First-principles data

PuOF (#129) by PBEsol+U -> volume of the unit cell (Z = 2) 89.94 Å³
SrZnSi₂ (#63) by DFT-r2SCAN -> volume of the unit cell 329.1 Å³, number of atoms in the cell 16